Task: estimate the BEEF-vdW result for rhombohedral Br6 Ca1 Cr1 (space group R-3, no. 148).
Answer: cell volume (hexagonal axes, Z = 3) 736.5 Å³ and volume per atom 30.69 Å³

Q: What does SevenNet-0 (machine-learned potential) give for cubic Fe4 Sc1 Ti1 (space group F-43m, no. 216)?
A: The cell volume is 323.6 Å³, the number of atoms in the cell is 24 and the volume per atom is 13.48 Å³.

Q: What does MACE-MPA-0 (machine-learned potential) give for monoclinic Ca2 La1 Mg4 Si4 Y1 (space group C2/m, no. 12)?
A: The cell volume is 545.2 Å³ and the number of atoms in the cell is 24.

Q: What does PBEsol give for triclinic C1 Ge10 Si1 Sn4 (space group P1, no. 1)?
A: The cell volume (16 atoms) is 378.5 Å³ and the volume per atom is 23.66 Å³.

Q: What does PET-OMAD-S+D3(BJ) (machine-learned potential) give for cubic Cl4 Sn1 (space group P-43m, no. 215)?
A: The cell volume (5 atoms) is 140.3 Å³.

Task: estimate the r2SCAN result for rhombohedral Hg3 Te5 Zn2 (space group R3m, no. 160).
Answer: cell volume (hexagonal axes) 980.0 Å³, number of formula units Z 3 and volume per atom 32.67 Å³

Q: What does r2SCAN give for Y2Fe3Al14 (space group P63/mmc)?
A: The cell volume (38 atoms) is 594.7 Å³.

Task: estimate the PET-OMat-S (machine-learned potential) result for hcp Hf.
Answer: cell volume (2 atoms) 44.79 Å³